First-principles data

When ordered InP0.4As0.6 in Cm, monoclinic (at 3 GPa) is calculated with DFT-r2SCAN, the frequency of the lowest Γ-point optical mode (negative values denote imaginary frequencies) is 48.22 1/cm.
When ordered Sn0.5Si0.5O2 in Cmmm, orthorhombic (+3% shear strain between [001] and [010]) is calculated with DFT-PBEsol, the frequency of the lowest Γ-point optical mode (negative values denote imaginary frequencies) is 135.1 1/cm, the mean phonon thermal conductivity κ_ph at a temperature of 300 K is 27.31 W/mK and the average lattice thermal conductivity of the isotopically pure crystal at 300 K is 28.39 W/mK.
When Al4NP3 in Amm2, orthorhombic (at 8 GPa) is calculated with DFT-PBEsol, the frequency of the lowest Γ-point optical mode (negative values denote imaginary frequencies) is 65.62 1/cm.
When VCrNi8 in P4/m (-2.4% biaxial strain in the (001) plane) is calculated with DFT-PBEsol, the frequency of the lowest Γ-point optical mode (negative values denote imaginary frequencies) is 177.6 1/cm.
We ran MACE-MPA-0 (machine-learned potential) on Fe4PdTa in F-43m, cubic and found that its frequency of the lowest Γ-point optical mode (negative values denote imaginary frequencies) is 122.2 1/cm.
We ran GFN1-xTB (tight binding) on SC16 AsGa (+2.25% biaxial strain in the (111) plane) and found that its frequency of the lowest Γ-point optical mode (negative values denote imaginary frequencies) is 51.59 1/cm.
We ran DFT-HSE06 on Nb2CSb in P63/mmc (on the lattice of Hf2CSb) and found that its frequency of the lowest Γ-point optical mode (negative values denote imaginary frequencies) is 43.75 1/cm.
We ran DFT-r2SCAN on Ni4RhTa in F-43m, cubic and found that its frequency of the lowest Γ-point optical mode (negative values denote imaginary frequencies) is 121.5 1/cm.
We ran PET-MAD-S 1.6 (machine-learned potential) on Ba2O6RhTa in Fm-3m, cubic and found that its frequency of the lowest Γ-point optical mode (negative values denote imaginary frequencies) is 126.3 1/cm, its mean phonon thermal conductivity κ_ph at a temperature of 300 K is 9.354 W/mK and its average lattice thermal conductivity of the isotopically pure crystal at 300 K is 9.393 W/mK.
When SSn6Te5 in P-3m1, trigonal (at 4 GPa) is calculated with SG4, the frequency of the lowest Γ-point optical mode (negative values denote imaginary frequencies) is 41.18 1/cm.
We ran DFT-PBEsol on CoH6Y in R-3m, rhombohedral and found that its frequency of the lowest Γ-point optical mode (negative values denote imaginary frequencies) is 92.28 1/cm.
When O4SbSc in Cmmm, orthorhombic is calculated with DFT-r2SCAN, the frequency of the lowest Γ-point optical mode (negative values denote imaginary frequencies) is 124.8 1/cm, the mean phonon thermal conductivity κ_ph at a temperature of 300 K is 34.49 W/mK and the average lattice thermal conductivity of the isotopically pure crystal at 300 K is 34.69 W/mK.
When GaN3Sc2 in I4/mmm, tetragonal (-1% biaxial strain in the (001) plane) is calculated with DFT-PBEsol, the frequency of the lowest Γ-point optical mode (negative values denote imaginary frequencies) is 102.7 1/cm.
We ran BLYP on BaN2Zr in P4/nmm, tetragonal and found that its frequency of the lowest Γ-point optical mode (negative values denote imaginary frequencies) is 66.14 1/cm.
When IrKSe2 in R-3m, rhombohedral is calculated with DFT-HSE06, the frequency of the lowest Γ-point optical mode (negative values denote imaginary frequencies) is 96.71 1/cm.
We ran SevenNet-0 (machine-learned potential) on RhV in Cmmm, orthorhombic (+1.5% biaxial strain in the (100) plane) and found that its frequency of the lowest Γ-point optical mode (negative values denote imaginary frequencies) is 76.77 1/cm.
When MgN2Ta in I41/amd, tetragonal is calculated with MACE-MPA-0 (machine-learned potential), the frequency of the lowest Γ-point optical mode (negative values denote imaginary frequencies) is 77.84 1/cm.
We ran DFT-HSE06 on LiTi2 in I4/mmm, tetragonal (on the lattice of Ti2Ag) and found that its frequency of the lowest Γ-point optical mode (negative values denote imaginary frequencies) is 251.7 1/cm.
When As2GeMg in I-42d, tetragonal (at 3 GPa) is calculated with DFT-HSE06, the frequency of the lowest Γ-point optical mode (negative values denote imaginary frequencies) is 68.80 1/cm.
We ran DFT-PBEsol on Mn5Pt in Cmmm (remark: doubtful) and found that its frequency of the lowest Γ-point optical mode (negative values denote imaginary frequencies) is 137.5 1/cm.
We ran rev-vdW-DF2 on BrCl5CsGeTl in Imm2, orthorhombic and found that its frequency of the lowest Γ-point optical mode (negative values denote imaginary frequencies) is 24.90 1/cm.
We ran DFT-PBEsol on Hf2Sn in P63/mmc and found that its frequency of the lowest Γ-point optical mode (negative values denote imaginary frequencies) is 51.63 1/cm, its ρ_ph(300 K) in the ab plane is 60.52 μΩ·cm, its ρ_c (phonon-limited, 300 K) is 21.32 μΩ·cm, its electron-phonon coupling strength λ is 0.235 and its mean free path of electrons at 300 K is 8.948 nm.
When Cd3SeTe3Zn in R3m, rhombohedral (-2.25% biaxial strain in the (10-10) plane, other dimensions held) is calculated with DFT-r2SCAN, the frequency of the lowest Γ-point optical mode (negative values denote imaginary frequencies) is 20.05 1/cm.
We ran DFT-HSE06 on InIr2Mo in P4/mmm, tetragonal and found that its frequency of the lowest Γ-point optical mode (negative values denote imaginary frequencies) is 102.8 1/cm.